DFT results

r²SCAN run on matlockite (lead chloride fluoride) in P4/nmm finished: mean on site force constant (Pb) = 70 N/m, mean on site force constant (Cl) = 41 N/m, mean on site force constant (F) = 54 N/m
r²SCAN run on GaTaO4 in C2/m finished: mean on site force constant (Ga) = 259 N/m, mean on site force constant (Ta) = 660 N/m, mean on site force constant (O) = 262 N/m
r²SCAN run on Ga1 N1 O2 Zn2 in Cmc2_1 finished: mean on site force constant (Zn) = 167 N/m, mean on site force constant (Ga) = 324 N/m, mean on site force constant (O) = 200 N/m, mean on site force constant (N) = 317 N/m
r²SCAN run on Na3Y3(BO3)4 in P63mc finished: mean on site force constant (Na) = 50 N/m, mean on site force constant (Y) = 258 N/m, mean on site force constant (B) = 626 N/m, mean on site force constant (O) = 313 N/m
r2SCAN+rVV10 run on InGaSb2 in I-42d finished: mean on site force constant (In) = 115 N/m, mean on site force constant (Ga) = 123 N/m, mean on site force constant (Sb) = 142 N/m
r²SCAN run on ZnSe in R3m finished: mean on site force constant (Zn) = 100 N/m, mean on site force constant (Se) = 138 N/m
r2SCAN+rVV10 run on Ba3 Se1 Te2 in P-3m1 finished: mean on site force constant (Ba) = 62 N/m, mean on site force constant (Te) = 58 N/m, mean on site force constant (Se) = 51 N/m
r²SCAN run on CaYCuTeS2 in Cmcm finished: mean on site force constant (Ca) = 60 N/m, mean on site force constant (Y) = 119 N/m, mean on site force constant (Cu) = 72 N/m, mean on site force constant (Te) = 103 N/m, mean on site force constant (S) = 104 N/m
r²SCAN run on Cl7 K2 Nb3 O5 in C2/c finished: mean on site force constant (K) = 14 N/m, mean on site force constant (Nb) = 469 N/m, mean on site force constant (O) = 231 N/m, mean on site force constant (Cl) = 74 N/m
r²SCAN run on Be1 Cr1 Dy3 S7 in P6_3 finished: mean on site force constant (Dy) = 125 N/m, mean on site force constant (Be) = 129 N/m, mean on site force constant (Cr) = 186 N/m, mean on site force constant (S) = 129 N/m
r2SCAN+rVV10 run on Ca2TeSe in R-3m finished: mean on site force constant (Ca) = 71 N/m, mean on site force constant (Te) = 85 N/m, mean on site force constant (Se) = 75 N/m
r2SCAN+rVV10 run on spinel Y2CdS4 in Fd-3m finished: mean on site force constant (Y) = 146 N/m, mean on site force constant (Cd) = 82 N/m, mean on site force constant (S) = 112 N/m
r²SCAN run on two-layer pseudowollastonite (CaSiO3) in C2/c finished: mean on site force constant (Ca) = 115 N/m, mean on site force constant (Si) = 773 N/m, mean on site force constant (O) = 317 N/m
r²SCAN run on BaTiTeO6 in P312 finished: mean on site force constant (Ba) = 82 N/m, mean on site force constant (Ti) = 360 N/m, mean on site force constant (Te) = 733 N/m, mean on site force constant (O) = 224 N/m
r²SCAN run on Cu2BeSiS4 in I-42m finished: mean on site force constant (Cu) = 78 N/m, mean on site force constant (Be) = 111 N/m, mean on site force constant (Si) = 274 N/m, mean on site force constant (S) = 184 N/m
r²SCAN run on Bi1 Cu2 O2 S2 Y1 in P4mm finished: mean on site force constant (Y) = 179 N/m, mean on site force constant (Bi) = 174 N/m, mean on site force constant (Cu) = 40 N/m, mean on site force constant (O) = 168 N/m, mean on site force constant (S) = 98 N/m